First-principles data

orthorhombic Ca₂MgSbBi in Cmc2₁, no. 36 / MACE-MPA-0 (machine-learned potential) / B0 35 GPa
rhombohedral Y₄RuPd₂ in R3̄m, no. 166 / DFT-r2SCAN / B0 79 GPa
monoclinic Sc₃VFe₅ in C2/c, no. 15 / DFT-r2SCAN / B0 105 GPa
BaPdAuAl2 in P4/nmm / DFT-r2SCAN / B0 67 GPa
V2Ru2CoPt3 in Fmmm / SevenNet-l3i5 (machine-learned potential) / B0 252 GPa
CsErZnTe3 in Cmcm / r2SCAN+rVV10 / B0 24 GPa
La4GaSb in C2/c / MACE-MPA-0 (machine-learned potential) / B0 34 GPa
trigonal La₂Ag₂SiGa in P3m1, no. 156 / PET-OMat-S (machine-learned potential) / B0 62 GPa
trigonal In₂WO₆ in P3̄1m, no. 162 / DFT-PBEsol / B0 202 GPa
NiGeTeO6 in P42nm / r2SCAN+U / B0 212 GPa
tetragonal Sr₂MgAg₃As₄ in P4̄m2, no. 115 / DFT-r2SCAN / B0 64 GPa
rhombohedral Nb₂Ru₃Ge₂ in R3m, no. 160 / DFT-r2SCAN / B0 224 GPa